Calculated properties

Q: What does MACE-MPA-0+D3(BJ) (machine-learned potential) give for NaLaTe2 (R-3m)?
A: The cell volume (hexagonal axes, Z = 3) is 396.2 Å³.

Task: estimate the DFT (r2SCAN) result for ScSi (I41/amd, No. 141).
Answer: volume of the unit cell 288.5 Å³, number of formula units Z 8 and volume per atom 18.03 Å³

Task: estimate the MACE-MPA-0 (machine-learned potential) result for Ti4TaNb2Al9 (Pmmm, No. 47).
Answer: volume of the unit cell 260.0 Å³, number of formula units Z 1 and volume per atom 16.25 Å³

Task: estimate the hybrid DFT (HSE06) result for SrCa3GeSi (P21/m, No. 11).
Answer: unit cell volume 351.8 Å³ and number of atoms in the cell 12

Q: What does DFT (PBEsol) give for Cs2Al2As2O7 (Imm2, No. 44)?
A: The cell volume (26 atoms) is 488.4 Å³.

Q: What does DFT (r2SCAN) give for Fe5Co2 (C2/m, No. 12)?
A: The unit cell volume is 160.7 Å³, the number of atoms in the cell is 14 and the volume per atom is 11.48 Å³.

Task: estimate the HSE03 result for Ti2InN (R-3m, No. 166).
Answer: volume of the conventional unit cell (hexagonal axes) 170.2 Å³ and number of atoms in the cell 12

Task: estimate the r²SCAN+rVV10 result for Bi5AsSe3Te3 (P3m1, No. 156).
Answer: unit-cell volume (Z = 1) 372.1 Å³

Task: estimate the DFT (PBE) result for AgInS2 (Pna21, No. 33).
Answer: cell volume 404.5 Å³ and number of formula units Z 4

Task: estimate the DFT (r2SCAN) result for Nb4C3N (I4/mmm, No. 139).
Answer: cell volume V 178.2 Å³ and number of formula units Z 2

Q: What does r²SCAN+rVV10 give for SiPS2 (P2/m, No. 10)?
A: The volume of the conventional unit cell is 370.7 Å³ and the number of formula units Z is 4.

Task: estimate the vdW-DF-cx result for Ni31Si12 (P321).
Answer: cell volume V 461.0 Å³ and number of formula units Z 1

Q: What does vdW-DF2 give for inverse Heusler Fe2CoGa?
A: The volume of the unit cell (Z = 4) is 202.1 Å³ and the volume per atom is 12.63 Å³.

Task: estimate the rigid-ion Morse (force field) result for TiSiO4 (P21).
Answer: unit cell volume (Z = 2) 240.2 Å³

Task: estimate the DFT (r2SCAN) result for RbCoCrF6 (P312, No. 149).
Answer: unit cell volume 146.6 Å³, number of atoms in the cell 9 and volume per atom 16.29 Å³

Task: estimate the rev-vdW-DF2 result for RbTlGeCl5Br (Imm2, No. 44).
Answer: conventional cell volume (Z = 2) 494.2 Å³

Task: estimate the DFT (PBEsol) result for CaAlGaB2O7 (R3c, No. 161).
Answer: cell volume (hexagonal axes) 965.2 Å³ and number of atoms in the cell 72

Q: What does DFT (PBEsol) give for LiZnSn2 (P-3m1, No. 164)?
A: The unit-cell volume is 88.50 Å³, the number of formula units Z is 1 and the volume per atom is 22.12 Å³.

Q: What does PET-OMat-S (machine-learned potential) give for BaZn2Si2 (P-3m1, No. 164)?
A: The unit cell volume is 119.9 Å³, the number of atoms in the cell is 5 and the volume per atom is 23.97 Å³.

Task: estimate the MS1 result for ScTiAl6 (P-6m2).
Answer: unit cell volume (8 atoms) 132.7 Å³

Q: What does DFT (PBEsol) give for FePt2Pd (Pmmm, No. 47)?
A: The volume of the unit cell is 56.55 Å³ and the number of atoms in the cell is 4.

Q: What does PET-OMat-S (machine-learned potential) give for Cr6SnSi (R-3)?
A: The unit-cell volume (hexagonal axes) is 304.1 Å³ and the number of formula units Z is 3.

Task: estimate the r²SCAN+rVV10 result for BaV2O6·H2O (P212121, No. 19).
Answer: volume of the unit cell (48 atoms) 627.4 Å³

Q: What does DFT (PBEsol) give for Nb5RuGe2 (P-4m2)?
A: The unit cell volume is 127.8 Å³ and the number of atoms in the cell is 8.